HfMo (space group #74) was studied in DFT-r2SCAN, where its quadrupole coupling size (Mo) equals 1.53 MHz and its highest NQR line (Mo) equals 0.433 MHz. Within DFT-r2SCAN, Ag3ZnGaAl (space group #11) is found to have an electrons per atom (filled shells, Ga 4p) of 2.4, a band centre from the Fermi level (filled shells, Ga 4p) of -4.30 eV, an electrons per atom (filled shells, Al 3p) of 2.4 and a band centre from the Fermi level (filled shells, Al 3p) of -4.16 eV. Hf4PN3 (space group #194) was studied in DFT-r2SCAN, where its permittivity at 633 nm (ε1) equals -14 and its permittivity at 633 nm (ε2) equals 31. Y5ScGa2O2 (space group #38) was studied in DFT-HSE06, where its density of states within about 0.2 eV of the Fermi level equals 0.542 states/eV per atom. Within DFT-r2SCAN, MgTiIn2 (space group P4/mmm) is found to have an absorption of a small sphere in water (400 to 700 nm) of 10 μm²/μm³ and an absorption of a small sphere in water (700 to 1350 nm) of 3.8 μm²/μm³. Within r2SCAN+rVV10, HgSb2Se2Cl2 (space group #12) is found to have an exfoliation energy of 25.2 meV/Å², an exfoliation energy of 122 meV/atom and a layer ionisation energy of 6.57 eV. CrO2 (space group Pnma) was studied in DFT-r2SCAN, where its magnetisation equals 0.75 T and its spin polarisation at Fermi level equals 100 %. As measured, CrO2 (rutile, P42/mnm) has a saturation magnetisation of 0.616 T. RbCdClBr2 (space group #11) was studied in DFT-PBEsol, where its lowest optical phonon at the zone centre (negative if imaginary) equals 36.92 cm⁻¹, its mean electronic relative permittivity equals 3.352 and its long-wavelength refractive index (mean over directions) equals 1.831. CaZrIr2Al (space group #119) was studied in DFT-r2SCAN, where its electrons per atom (filled shells, Zr 4d) equals 3.1, its band centre from the Fermi level (filled shells, Zr 4d) equals -2.75 eV, its electrons per atom (filled shells, Ir 5d) equals 8.2, its band centre from the Fermi level (filled shells, Ir 5d) equals -2.87 eV, its electrons per atom (filled shells, Al 3p) equals 2.2 and its band centre from the Fermi level (filled shells, Al 3p) equals -3.28 eV. NiRh3Ir (space group P-1) was studied in DFT-r2SCAN, where its nearest neighbours (Rh–Rh) equals 2.59 Å and its nearest neighbours (Ni–Ir) equals 2.60 Å. Within DFT-r2SCAN, NbMoC (space group #43) is found to have an interband ε2 (3 eV) of 19 and an interband ε2 (5 eV) of 13. Within DFT-r2SCAN, Ce4ThO10 (space group #87) is found to have an energy above hull of 5 meV/atom, a cohesive energy of 7.16 eV/atom, a density of 7.72 g/cm³ and a formation energy with spin-orbit coupling of -3.813 eV/atom. W3Te2Se4 (space group #187) was studied in r2SCAN+rVV10, where its formation energy equals -0.40 eV per atom. Within r2SCAN+rVV10, YSbSe3 (space group #11) is found to have an exfoliation energy of 16.5 meV/Å², an exfoliation energy of 48 meV/atom and a layer ionisation energy of 5.89 eV. Al4C3 (0001) on a Mg2Sn (111) substrate was studied in r2SCAN+rVV10 with HSE06 band edges, where its valence offset (film less substrate) equals -1.04 eV and its conduction offset (film less substrate) equals 1.06 eV. Within r2SCAN+rVV10, Ba3SrAu2 (space group C2/m) is found to have an elastic constant (C46) of 1.3 GPa. BeZnPbTe3 (space group #9) was studied in SCAN+rVV10, where its hole mass (harmonic mean over directions) equals 0.499 m_e. Within DFT-r2SCAN, Ru3Pt2NiAl2 (space group P4/mmm) is found to have a density of states within about 0.2 eV of the Fermi level of 0.922 states/eV per atom. Y2CuGaGe2 (space group #25) was studied in DFT-r2SCAN, where its absorption of a small sphere in water (400 to 700 nm) equals 15 μm²/μm³ and its absorption of a small sphere in water (700 to 1350 nm) equals 4.9 μm²/μm³. Au3TaSeTe3 (space group R3m) was studied in MACE-MPA-0 (machine-learned potential), where its bulk modulus equals 25 GPa. Within DFT-r2SCAN, zirconium monoxide (space group #189) (on the lattice of TiO) is found to have a mean distance to the nearest neighbour of 2.052 Å and a mean distance from the Zr site to its first shell of neighbours of 2.071 Å. MnRuPdAl (space group F-43m) (on the lattice of MnRuNiAl) was studied in DFT-HSE06, where its lowest optical phonon at the zone centre (negative if imaginary) equals 220.0 cm⁻¹. Within r2SCAN+rVV10, SiS2-type beryllium chloride is found to have an energy above hull of 16 meV/atom, a cohesive energy of 3.86 eV/atom and a density of 2.04 g/cm³. Experimentally, it has a density of 1.9 g/cm³ (orthorhombic). Experimentally, BeCl2 (phase not stated) has a cohesive energy of 1058.1 kJ/mol (298 K, enthalpy of atomisation at 298.15 K). Within r2SCAN+rVV10, the AlB2 (10-11)/Sc2Te3 (001) interface is found to have a shortest distance across of 2.39 Å and an interface dipole of -0.09 eV.